Computed values

According to r²SCAN, W2Si [Fddd] has a DFT-r2SCAN H$_{2}$O adsorption energy of -1.07 eV, a DFT-r2SCAN NH$_{3}$ adsorption energy of -1.58 eV and a H$_{2}$O adsorption energy minus NH$_{3}$ adsorption energy with the r2SCAN meta-GGA functional of 0.503 eV.